First-principles data

- ZnSiAs2 (R3m): DFT-PBEsol unit cell volume (hexagonal axes, 12 atoms) 260.0 Å³
- tetragonal FeMn3La2Si4 (P-4m2, No. 115): DFT-r2SCAN cell volume 179.4 Å³, number of formula units Z 1
- cubic monostrontium ruthenate: DFT-PBE (remark: not the ground state) unit-cell volume 62.47 Å³, number of formula units Z 1
- Pt3In2 (P63/mmc): DFT-r2SCAN unit cell volume (Z = 4) 377.2 Å³, volume per atom 18.86 Å³
- monoclinic Zn2Cd3Te3Se2 (Cm, No. 8): PET-MAD-S 1.6 (machine-learned potential) cell volume 594.7 Å³, number of formula units Z 2
- WHf2SiO8 (P3m1): optB88-vdW volume of the unit cell 305.6 Å³, number of formula units Z 1
- trigonal Zn2Li2Ca3P4 (P-3m1, No. 164): DFT-PBEsol volume of the unit cell 204.2 Å³, number of atoms in the cell 11
- Mo3O3Cl11 (P1): r²SCAN+U+rVV10 volume of the conventional unit cell (17 atoms) 418.7 Å³, volume per atom 24.63 Å³
- CuCrTiO4 (P4122): r²SCAN+U unit-cell volume 296.2 Å³, number of formula units Z 4
- rhombohedral MgNi2AgSc4 (R-3m, No. 166): DFT-HSE06 conventional cell volume (hexagonal axes, 24 atoms) 442.7 Å³, volume per atom 18.45 Å³
- cubic GaHf4S8 (F-43m, No. 216): MS1 unit cell volume 1135 Å³, number of atoms in the cell 52, volume per atom 21.82 Å³
- rhombohedral Bi2CaSe4 (R-3m, No. 166): rev-vdW-DF2 volume of the conventional unit cell (hexagonal axes, Z = 3) 594.7 Å³